DFT results

Task: estimate the r²SCAN result for Nb2Ru3In2 (R-3m).
Answer: colour CIELAB (L*) 76, colour CIELAB (a*) 0.00, colour CIELAB (b*) -3 and colour CIELAB (C*) 3

Q: What does HSE06+BSE give for GaNbO<sub>4</sub> (C2/m)?
A: The binding energy of the lowest direct exciton is 1.017 eV, the energy of the lowest bright exciton is 4.677 eV and the refractive index at 589 nm with excitons is 2.153.

Q: What does r²SCAN give for Y<sub>2</sub>ZrRh<sub>2</sub> (Immm) (remark: metallic, and in good metals electrons carry most of the heat)?
A: The bulk over shear modulus is 4.72, the longitudinal sound speed is 4.27 km/s, the transverse sound speed is 1.74 km/s, the mean sound speed is 1.97 km/s, the Debye temperature is 208 K and the minimum lattice thermal conductivity is 0.55 W/(m K).

Task: estimate the PBEsol + SOC result for ThNi<sub>2</sub>H<sub>2</sub> (P6/mmm).
Answer: electron phonon coupling lambda 0.46, three lowest branches share of lambda 46 %, superconducting temperature 0.70 K, superconducting temperature anisotropic 0.81 K, superconducting temperature by McMillan's formula 0.97 K and superconducting temperature by Allen and Dynes formula 0.99 K